MgCd4S5 (I-4m2); HSE06; unit-cell volume (20 atoms): 498.0 Å³
ZnGa2SnN4 (I-42m); r2SCAN; unit-cell volume (Z = 2): 198.0 Å³